Calculated properties

* Ag2NiRhF8 [P2/m, monoclinic]: r2SCAN+U local magnetic moment on Ag -0.23 μB, local magnetic moment on Ni 1.69 μB, local magnetic moment on Rh -0.14 μB
* VP2S6 [P1, triclinic]: r2SCAN+rVV10 local magnetic moment on V 1.10 μB
* PbZnMnF6 [P-31c, trigonal]: r2SCAN+U local magnetic moment on Mn 4.26 μB
* EuCu3Se3 [R-3, rhombohedral]: r²SCAN local magnetic moment on Eu 6.64 μB, local magnetic moment on Cu -0.07 μB, local magnetic moment on Se -0.06 μB
* Sr2YbSbO6 [P21/c]: r²SCAN local magnetic moment on Yb 0.94 μB
* Na2RaCoV2O8 [P-3, trigonal]: r2SCAN+U local magnetic moment on Co 2.62 μB, local magnetic moment on V 0.04 μB
* CoPdAu [P4/nmm, tetragonal]: r²SCAN local magnetic moment on Co 2.18 μB, local magnetic moment on Pd 0.17 μB
* AgZnNiF6 [C2/c, monoclinic]: r2SCAN+U local magnetic moment on Ag -0.56 μB, local magnetic moment on Ni 1.69 μB
* KAg2CuCl6 [P1]: r2SCAN+rVV10 local magnetic moment on Cu 0.56 μB
* Ni2PdS4 [Fd-3m]: r²SCAN local magnetic moment on Ni 0.18 μB, local magnetic moment on Pd -0.06 μB
* MnGe2F6 [C2/c]: r2SCAN+U local magnetic moment on Mn 4.28 μB
* Sr4MgGa2 [R-3m, rhombohedral]: r²SCAN local magnetic moment on Mg -0.05 μB, local magnetic moment on Ga 0.11 μB
* CeCrTiO6 [P4_2nm, tetragonal]: r2SCAN+U local magnetic moment on Ce 0.06 μB, local magnetic moment on Cr 1.78 μB, local magnetic moment on Ti 0.05 μB
* Ni4Rh [I4/mmm, tetragonal]: r²SCAN local magnetic moment on Rh 0.86 μB
* FeNiPd [I4mm]: r²SCAN local magnetic moment on Fe 3.16 μB, local magnetic moment on Ni 0.85 μB, local magnetic moment on Pd 0.29 μB
* KUNb6Cl18 [R3, rhombohedral]: r2SCAN+U local magnetic moment on U 2.70 μB
* YFe4In [F-43m]: r²SCAN local magnetic moment on Y -0.32 μB, local magnetic moment on Fe 2.78 μB, local magnetic moment on In -0.10 μB
* Y2Ru3Zn [R-3m, rhombohedral]: r²SCAN local magnetic moment on Y -0.14 μB, local magnetic moment on Ru 0.77 μB
* ZnPaCl6 [C2/m, monoclinic]: r2SCAN+rVV10 local magnetic moment on Pa 0.92 μB
* CsCdMnCl6 [C2, monoclinic]: r2SCAN+U+rVV10 local magnetic moment on Mn 3.78 μB
* CrNi7 [P4/mmm, tetragonal]: r²SCAN local magnetic moment on Cr -2.56 μB
* V2MoMn [Fm-3m]: r²SCAN local magnetic moment on V -1.23 μB, local magnetic moment on Mo 0.60 μB, local magnetic moment on Mn 2.62 μB
* CeTcIrSi2 [I-4m2, tetragonal]: r²SCAN local magnetic moment on Ce 0.84 μB
* Rb5PuO6 [C2/m, monoclinic]: r2SCAN+U local magnetic moment on Pu 1.31 μB